Task: estimate the r2SCAN+U result for orthorhombic TlFeO2 in No. 62.
Answer: crystal density 7.24 g cm⁻³